Simulation summary

DFT (r2SCAN) predicts that Y₄MgCu₂Bi (I4/mcm, No. 140) has a cell volume V of 790.4 Å³, a number of formula units Z of 4 and a volume per atom of 24.70 Å³.
PET-MAD-S 1.6 (machine-learned potential) gives ordered ZnGa₀.₅Al₀.₅ (C2/m, No. 12) a unit cell volume (8 atoms) of 123.9 Å³.
EAM (force field) gives MgPb2 (P-6m2) a unit cell volume of 165.4 Å³ and a number of atoms in the cell of 6.
DFT (LDA) predicts that PbSiCSn (R3m, No. 160) has a unit-cell volume (hexagonal axes) of 481.7 Å³, a number of formula units Z of 6 and a volume per atom of 20.07 Å³.